{"formula": "tetragonal TaCo₄", "sg": "No. 87", "xc": "DFT (PBEsol)", "remark": "doubtful: it relaxed to a cell whose proportions differ from the given one's by over 8%", "cell volume V (Z = 2) [Å³]": 114.8}
{"formula": "rhombohedral SnGe₂C₂", "sg": "No. 160", "xc": "DFT (PBE)", "unit-cell volume (hexagonal axes) [Å³]": 475.0, "number of formula units Z": 6, "volume per atom [Å³]": 15.83}
{"formula": "trigonal SnTeS₄", "sg": "No. 164", "xc": "r2SCAN+rVV10", "unit cell volume [Å³]": 142.9, "number of formula units Z": 1, "volume per atom [Å³]": 23.81}
{"formula": "monoclinic Ca₂NiSn₃", "sg": "No. 8", "xc": "r2SCAN meta-GGA", "cell volume V (12 atoms) [Å³]": 293.0, "volume per atom [Å³]": 24.42}